Computed values

r2SCAN, without spin-orbit coupling, at 300 K predicts that orthorhombic AlAsCdSe (Pca21) has an electron DOS mass of 0.13 m0 and a valence-band DOS effective mass of 0.90 m0. r2SCAN predicts that orthorhombic BaS4Sc2 (Pnma) has an electron DOS mass of 0.72 m0, a valence-band DOS effective mass of 1.20 m0, a minimum energy separation to the next conduction band for states near the CBM of 0.21 eV, an effective electron mass mn* in the direction of lowest mass of 0.34 m0, an electron effective mass in the heaviest direction of 1.33 m0 and a magnitude of the exchange splitting of the conduction band edge of 0.00 eV.